Simulation summary

Q: What does r2SCAN+rVV10 give for MgAl₂Se₄ (magnesium aluminum selenide) (space group No. 166)?
A: The cell volume V (hexagonal axes) is 501.7 Å³ and the number of atoms in the cell is 21.

Task: estimate the GFN1-xTB (tight binding) result for Ge13Si3 (space group Cm).
Answer: unit cell volume (32 atoms) 764.6 Å³

Q: What does DFT (r2SCAN) give for Pt₂SnGe (platinum tin germanide) (space group No. 187)?
A: The volume of the unit cell is 75.20 Å³ and the number of atoms in the cell is 4.

Task: estimate the Stillinger-Weber (force field) result for CdHg₃SSe₂Te (space group No. 8).
Answer: cell volume V (16 atoms) 456.9 Å³ and volume per atom 28.56 Å³

Q: What does r2SCAN+rVV10 give for Ag₇Cd₃Ga₉Te₂₀ (silver cadmium gallium telluride) (space group No. 146)?
A: The unit cell volume (hexagonal axes) is 3494 Å³ and the number of formula units Z is 3.

Task: estimate the MACE-MPA-0 (machine-learned potential) result for Ca₂Ni₂O₅ (calcium nickel oxide) (space group No. 123).
Answer: volume of the conventional unit cell (9 atoms) 106.9 Å³ and volume per atom 11.88 Å³

Q: What does MACE-MPA-0 (machine-learned potential) give for β-Pb₃P₂O₈?
A: The volume of the unit cell (hexagonal axes) is 556.8 Å³ and the number of formula units Z is 3.

Task: estimate the revPBE result for tellurium (space group No. 12).
Answer: cell volume V 202.9 Å³ and number of atoms in the cell 6

Task: estimate the DFT-PBEsol result for Ba2PCl (space group R-3m).
Answer: volume of the unit cell (hexagonal axes, Z = 3) 410.1 Å³

Task: estimate the PET-OMat-S (machine-learned potential) result for intermetallic Cr₃PtAu₄ (space group No. 10).
Answer: volume of the unit cell 133.8 Å³ and number of formula units Z 1

Task: estimate the DFT (r2SCAN) result for intermetallic Mn₅Ru (space group No. 65).
Answer: volume of the unit cell (Z = 2) 170.0 Å³

Task: estimate the DFT-PBEsol result for Hf₂ZrCN₂ (space group No. 71).
Answer: volume of the conventional unit cell (12 atoms) 142.0 Å³